Within HSE06, on the structure from r2SCAN, AlTa₂O₆ [P4₂/mnm] is found to have an electronic contribution to the relative permittivity at the HSE06 level of 5.89.